Cs1 Sb1 Se2 Te2 (space group P-1, No. 2), temperature: 300
functional: Boltzmann equation in r2SCAN+rVV10
average lattice thermal conductivity at 300 K (r2SCAN+rVV10): 0.47 W/m-K
smallest principal value of the lattice thermal conductivity tensor at 300 K from the Boltzmann transport equation with r²SCAN: 0.38 W/m-K
lattice thermal conductivity anisotropy ratio κ<sub>max</sub>/κ<sub>min</sub> at 300 K (BTE, r2SCAN): 1.56
mean fractional phonon linewidth at T = 300 K from r²SCAN Boltzmann transport calculations: 5.29 %
off-diagonal fraction κ<sub>OD</sub>/κ<sub>L</sub> at 300 K (BTE, r2SCAN): 26.88 %